DFT results

| Formula | Space group | Method | Volume of the unit cell [Å³] | Number of formula units Z | Volume per atom [Å³] |
|---|---|---|---|---|---|
| Hf2NiP2 | P6_3/mmc | r²SCAN | 155.4 | 2 | 15.54 |